Computed values

| formula | symmetry | method | result |
|---|---|---|---|
| ceria (CeO2) | Fm-3m, no. 225 | r2SCAN | volume of the conventional unit cell (12 atoms) 160.6 Å³ |
| SnCd2Y | P4/mmm, no. 123 | r2SCAN | unit cell volume (4 atoms) 95.04 Å³; volume per atom 23.76 Å³ |
| NiBa2Ge2P5 | C2/m, no. 12 | r2SCAN | unit-cell volume 921.2 Å³; number of formula units Z 4 |
| Ba2SiSe5 | Cm, no. 8 | r2SCAN | volume of the conventional unit cell (Z = 2) 497.3 Å³ |